Ta6W5Rh (Immm) by r2SCAN meta-GGA -> unscreened plasma frequency 5.21 eV, r.m.s. Fermi speed 6.20 ×10⁵ m/s, figure of merit ρ_0λ 11.9 ×10⁻¹⁶ Ω m², minimum plasma frequency 4.83 eV, maximum plasma frequency 5.58 eV, resistivity–mean free path product along the best axis 10.7 ×10⁻¹⁶ Ω m²
CaFeOS (P63mc) by r2SCAN meta-GGA -> magnetic moment per atom 0.00 μB per atom
Mg3(BO3)F3 (P63/m), interstitial H atom (H_i) by HSE06 hybrid DFT -> (1-/1+) charge transition level above the VBM 4.19 eV, (1-/1+) charge transition level below the CBM 3.40 eV
FeIrAl2 (Fm-3m) by r2SCAN meta-GGA -> site magnetic moment (max.) 1.34 μ_B, spontaneous magnetization 0.03 T, magnitude of the spin polarisation of the Fermi-level density of states 37 %, energy of the lowest non-ferromagnetic order relative to the ferromagnetic state -55 meV per magnetic atom